Within r2SCAN, TiV2C2 (R-3m) is found to have a conventional cell volume (hexagonal axes) of 158.6 Å³ and a number of formula units Z of 3. Within PBE, RbLuAg$_8$Sb$_4$ (C2/m) is found to have a cell volume (Z = 2) of 655.6 Å³ and a volume per atom of 23.41 Å³. ditellurium pentoxide (Te$_2$O$_5$) (P2$_1$) was studied in r2SCAN, where its cell volume (14 atoms) equals 198.2 Å³. Within PBEsol, Zn$_6$SnO$_8$ (Fm-3m) is found to have a volume of the unit cell (Z = 4) of 641.1 Å³. Within PET-MAD-S 1.6 (machine-learned potential), BAlN$_2$ (P3m1) is found to have a cell volume (4 atoms) of 32.83 Å³ and a volume per atom of 8.208 Å³. Within rev-vdW-DF2, lead(II) oxide (PbO) (Pmn2$_1$) (remark: doubtful) is found to have a volume of the conventional unit cell (Z = 2) of 76.26 Å³. Within r2SCAN+rVV10, RbY$_2$ZrO$_2$N$_2$ (R-3m) is found to have a unit cell volume (hexagonal axes, 24 atoms) of 355.2 Å³ and a volume per atom of 14.80 Å³. Within PBEsol, Ag (Fm-3m) is found to have a unit cell volume (4 atoms) of 66.48 Å³. Ni2In3 (P-3m1) was studied in r2SCAN, where its unit cell volume equals 87.95 Å³ and its number of atoms in the cell equals 5. Within r2SCAN, Ti$_4$Cr$_2$C$_3$As$_3$ (C2/c) is found to have a volume of the unit cell of 610.6 Å³, a number of formula units Z of 4 and a volume per atom of 12.72 Å³. YPtSi$_2$ (Cmcm) was studied in PET-OMAD-S (machine-learned potential), where its unit cell volume (16 atoms) equals 283.4 Å³. Within BEEF-vdW, MgScZn (P-62m) is found to have a conventional cell volume (Z = 3) of 182.0 Å³. Within PBE, Ca$_4$Mn$_5$P$_5$ (Amm2) is found to have a volume of the conventional unit cell (56 atoms) of 1025 Å³. Mn$_3$Co$_3$Ge$_2$Si (P-62m) was studied in r2SCAN, where its cell volume (Z = 1) equals 114.8 Å³ and its volume per atom equals 12.75 Å³. TaWMo (I4mm) was studied in EAM (force field), where its unit cell volume equals 98.60 Å³ and its number of atoms in the cell equals 6. Li$_5$V$_3$O$_8$ (C2) was studied in r2SCAN, where its cell volume (Z = 2) equals 267.8 Å³ and its volume per atom equals 8.370 Å³.